## AuZn5Ga2 (Cm)
r²SCAN results
spectral width of the indefinite-permittivity range: 0.00 eV
average interband contribution to Im(ε) in the 800–2500 nm range: 52

## BiTaTe2 (P1)
r²SCAN+rVV10 results
formation energy from the elements: -0.24 eV/atom

## CsVN2 (Fd-3m)
HSE06 results
theoretical widest gap in the density of states around EF: 1.251 eV
theoretical HOMO-LUMO gap: 1.251 eV

## Ca3LaV4O12 (Pm)
r²SCAN+U results
theoretical E_gap: 0.00 eV

## CaAgIn3 (I4mm)
r²SCAN results
spectral width of the indefinite-permittivity range: 0.00 eV
average interband contribution to Im(ε) in the 800–2500 nm range: 24

## Co2NiGe2 (R3m), ε_[11-20] = +0.8%, uniaxial
SevenNet-l3i5 (machine-learned potential) results
lowest q = 0 optical phonon frequency ν_opt (minus sign if imaginary): 132.1 1/cm

## ordered Rb1.5Na0.5ThS3 (C2/m), for T = 300 K
r²SCAN+rVV10 results
κL along a: 1.7 W/m-K
lattice thermal conductivity along [010]: 1.5 W/m-K
lattice thermal conductivity along the c axis: 1.7 W/m-K

## Sc6RuIn2 (P-62m)
r²SCAN results
zz component of the Ru electric-field-gradient tensor in its principal axis system: 11.2 ×10²¹ V/m²
EFG asymmetry (Ru): 0.00
Ru NQCC (absolute value): 125 MHz
Ru NQR frequency ν_NQR (highest line): 37.4 MHz
zz component of the In electric-field-gradient tensor in its principal axis system: 18.1 ×10²¹ V/m²
EFG asymmetry (In): 0.00